| Compound | Space group | Theory | Conventional cell volume (10 atoms) [Å³] |
|---|---|---|---|
| CsLiZnS2 | I-4m2 | PET-MAD-S 1.6 (machine-learned potential) | 232.0 |